Computed values

According to G0W0@r2SCAN, GeP2S6 (R3) (start: r²SCAN) has a minimum direct gap from r²SCAN-based G₀W₀ of 2.19 eV and a r2SCAN-based G0W0 direct–fundamental gap difference of 0.22 eV.